DFT results

compound	space group	theory	result
B2 HgNd	-	DFT-r2SCAN	CIELAB lightness 78; CIE a* 2; CIELAB yellow-blue coordinate b* 1; chroma C* 2
Y5Ru	C2/m	DFT-r2SCAN	formation energy per atom -0.12 eV/atom